DFT results

NaMnVO4 (Pnma) / r2SCAN+U / Cv (T = 50 K) 25.9 J/(mol K) / Cv (T = 100 K) 65.8 J/(mol K) / Cv (T = 200 K) 112.7 J/(mol K) / Cv (T = 298 K) 135.1 J/(mol K) / Cv (T = 600 K) 161.0 J/(mol K) / Cv (T = 1000 K) 169.4 J/(mol K)
monoclinic InRb2Ge4As7 (No. 8) / r2SCAN, harmonic / r2SCAN first phonon gap ω_top/ω_bottom (no gap = 1) 1.04 / DFT-r2SCAN zero point energy 27.1 meV per atom / vib. entropy (298 K, r2SCAN) 546 J/(mol K)
triclinic Sn8Al15FeO32 (No. 1) / a learned potential, harmonic, on a structure that the potential relaxed and DFT didn't / ω_upper/ω_lower of the lowest phonon gap (MLIP, 1 if none) 1.02 / zero-point vibrational energy (ZPVE) from a machine-learning interatomic potential 78.3 meV per atom / MLIP vibrational entropy S_vib at 298 K 1025 J/(mol K)
trigonal Al2Co3Sc (No. 164) / r²SCAN / hull distance 21 meV per atom / cohesive energy per atom 4.67 eV per atom / density of states at the Fermi energy 0.35 per eV per atom / Sommerfeld constant without mass enhancement 4.92 mJ/(mol K²) / ρ 6.07 g/cm³
NiZrSnS3 (Cmcm) / r2SCAN+rVV10 / hull distance 75 meV per atom / cohesive energy per atom 4.99 eV per atom / density of states at the Fermi energy 0.06 per eV per atom / Sommerfeld constant without mass enhancement 0.90 mJ/(mol K²) / ρ 5.19 g/cm³ / formation energy E_f calculated with spin–orbit coupling (SOC) -1.052 eV per atom
amorphous Hf61Si39 oxide / r2SCAN+rVV10 (remark: a learned potential made the glass) / vibrational entropy S_vib at 300 K 2.15 k_B per atom / zero-point energy 81.9 meV per atom
orthorhombic PtRhYLa (No. 38) / r²SCAN / hull distance 34 meV per atom / cohesive energy per atom 5.84 eV per atom / density of states at the Fermi energy 0.54 per eV per atom / Sommerfeld constant without mass enhancement 5.08 mJ/(mol K²) / ρ 9.50 g/cm³ / formation energy E_f calculated with spin–orbit coupling (SOC) -1.027 eV per atom
Rh5BeGa4 (P4/mmm) / r²SCAN / hull distance 11 meV per atom / cohesive energy per atom 4.96 eV per atom / density of states at the Fermi energy 0.20 per eV per atom / Sommerfeld constant without mass enhancement 4.7 mJ/(mol K²) / ρ 10.29 g/cm³
orthorhombic CoZrGe3 (No. 57) / r²SCAN / hull distance 24 meV per atom / cohesive energy per atom 4.81 eV per atom / density of states at the Fermi energy 0.43 per eV per atom / Sommerfeld constant without mass enhancement 5.05 mJ/(mol K²) / ρ 7.53 g/cm³
trigonal ZrHf3P4 (No. 156) / r²SCAN / hull distance 0.0 meV per atom / cohesive energy per atom 6.26 eV per atom / density of states at the Fermi energy 0.28 per eV per atom / Sommerfeld constant without mass enhancement 5.20 mJ/(mol K²) / ρ 8.58 g/cm³ / formation energy E_f calculated with spin–orbit coupling (SOC) -1.467 eV per atom
trigonal Ca2SrP2 (No. 164) / a learned potential, harmonic, at constant volume, without any electrons' part, on a structure that the potential relaxed and DFT didn't / harmonic phonon heat capacity at 298 K calculated with a machine-learned potential 116.0 J/(mol K)
orthorhombic MoGe2 (No. 62) / r²SCAN / entropy of lattice vibrations at 50 K 3.6 J/(mol K) / entropy of lattice vibrations at 100 K 20.7 J/(mol K) / entropy of lattice vibrations at 200 K 56.7 J/(mol K) / entropy of lattice vibrations at 298 K 83.1 J/(mol K) / entropy of lattice vibrations at 600 K 133.2 J/(mol K) / entropy of lattice vibrations at 1000 K 171.0 J/(mol K)
orthorhombic Y2BaGeN4 (No. 63) / r²SCAN / Cv (T = 50 K) 28.8 J/(mol K) / Cv (T = 100 K) 76.0 J/(mol K) / Cv (T = 200 K) 135.2 J/(mol K) / Cv (T = 298 K) 162.4 J/(mol K) / Cv (T = 600 K) 188.0 J/(mol K) / Cv (T = 1000 K) 195.2 J/(mol K)
Mg7NiSi4O16 (P-1) / r2SCAN+U / entropy of lattice vibrations at 50 K 8 J/(mol K) / entropy of lattice vibrations at 100 K 56 J/(mol K) / entropy of lattice vibrations at 200 K 218 J/(mol K) / entropy of lattice vibrations at 298 K 381 J/(mol K) / entropy of lattice vibrations at 600 K 767 J/(mol K) / entropy of lattice vibrations at 1000 K 1098 J/(mol K)
cubic Ga3Ge (No. 221) / r²SCAN / hull distance 248 meV per atom / cohesive energy per atom 2.85 eV per atom / density of states at the Fermi energy 0.37 per eV per atom / Sommerfeld constant without mass enhancement 3.52 mJ/(mol K²) / ρ 6.44 g/cm³
rhombohedral MoNb3SeS7 (No. 160) / r2SCAN+rVV10 / hull distance 15 meV per atom / cohesive energy per atom 5.34 eV per atom / density of states at the Fermi energy 0.45 per eV per atom / Sommerfeld constant without mass enhancement 12.8 mJ/(mol K²) / ρ 4.80 g/cm³